DFT (r2SCAN) run on PuOs3B2 (space group P6/mmm) finished: mean net atomic charge of Pu from Bader analysis = 1.36 e, mean net atomic charge of Os from Bader analysis = -0.29 e, mean net atomic charge of B from Bader analysis = -0.25 e
r²SCAN+U run on Mg₂MnWO₆ (space group P2₁/c, no. 14) finished: mean net atomic charge of Mg from Bader analysis = 1.77 e, mean net atomic charge of Mn from Bader analysis = 1.57 e, mean net atomic charge of W from Bader analysis = 3.21 e, mean net atomic charge of O from Bader analysis = -1.39 e
DFT (r2SCAN) run on Zr₆Al₂S (space group P2₁/c, no. 14) finished: mean net atomic charge of Zr from Bader analysis = 0.84 e, mean net atomic charge of Al from Bader analysis = -1.63 e, mean net atomic charge of S from Bader analysis = -1.77 e
r²SCAN+rVV10 run on CsCuIF (space group P3m1, no. 156) finished: mean net atomic charge of Cs from Bader analysis = 0.86 e, mean net atomic charge of Cu from Bader analysis = 0.48 e, mean net atomic charge of I from Bader analysis = -0.50 e, mean net atomic charge of F from Bader analysis = -0.84 e
r²SCAN+U+rVV10 run on In₃CrCl₆ (space group R3̄c, no. 167) finished: mean net atomic charge of In from Bader analysis = 0.83 e, mean net atomic charge of Cr from Bader analysis = 1.64 e, mean net atomic charge of Cl from Bader analysis = -0.69 e
DFT (r2SCAN) run on Zr₄AgZn (space group P4/mmm, no. 123) finished: mean net atomic charge of Ag from Bader analysis = -1.20 e, mean net atomic charge of Zn from Bader analysis = -1.21 e
DFT (r2SCAN) run on Ba₄AgAu₂ (space group Pnma, no. 62) finished: mean net atomic charge of Ba from Bader analysis = 1.12 e, mean net atomic charge of Ag from Bader analysis = -1.39 e, mean net atomic charge of Au from Bader analysis = -1.54 e
DFT (r2SCAN) run on BaCoAs₂ (space group Fmm2, no. 42) finished: mean net atomic charge of Ba from Bader analysis = 1.28 e, mean net atomic charge of Co from Bader analysis = 0.15 e, mean net atomic charge of As from Bader analysis = -0.72 e
DFT (r2SCAN) run on Sc₄GaGeN (space group Cmcm, no. 63) finished: mean net atomic charge of Sc from Bader analysis = 1.56 e, mean net atomic charge of Ga from Bader analysis = -2.14 e, mean net atomic charge of Ge from Bader analysis = -2.15 e, mean net atomic charge of N from Bader analysis = -1.97 e
DFT (r2SCAN) run on Sc₃NbPd₁₂ (space group P4/mmm, no. 123) finished: mean net atomic charge of Sc from Bader analysis = 1.66 e, mean net atomic charge of Nb from Bader analysis = 1.52 e, mean net atomic charge of Pd from Bader analysis = -0.54 e
DFT (r2SCAN) run on SrY₂AgAu₂In₃ (space group Amm2, no. 38) finished: mean net atomic charge of Sr from Bader analysis = 1.34 e, mean net atomic charge of Y from Bader analysis = 1.72 e, mean net atomic charge of Ag from Bader analysis = -0.86 e, mean net atomic charge of Au from Bader analysis = -1.62 e, mean net atomic charge of In from Bader analysis = -0.22 e
DFT (r2SCAN) run on Y2PtAl6Si4 (space group R-3m) finished: mean net atomic charge of Y from Bader analysis = 1.66 e, mean net atomic charge of Pt from Bader analysis = -4.44 e, mean net atomic charge of Al from Bader analysis = 1.90 e, mean net atomic charge of Si from Bader analysis = -2.57 e
DFT (r2SCAN) run on SrCaZnF6 (space group P-31c) finished: mean net atomic charge of Sr from Bader analysis = 1.75 e, mean net atomic charge of Ca from Bader analysis = 1.67 e, mean net atomic charge of Zn from Bader analysis = 1.51 e, mean net atomic charge of F from Bader analysis = -0.82 e
DFT (r2SCAN) run on Sc₂CuGe (space group P2₁/m, no. 11) finished: mean net atomic charge of Sc from Bader analysis = 1.50 e, mean net atomic charge of Cu from Bader analysis = -1.25 e, mean net atomic charge of Ge from Bader analysis = -1.75 e
r²SCAN+rVV10 run on rock-salt LaBi finished: mean net atomic charge of La from Bader analysis = 1.56 e, mean net atomic charge of Bi from Bader analysis = -1.56 e
DFT (r2SCAN) run on SmIrIn (space group P-62m) finished: mean net atomic charge of Sm from Bader analysis = 1.54 e, mean net atomic charge of Ir from Bader analysis = -1.72 e, mean net atomic charge of In from Bader analysis = 0.19 e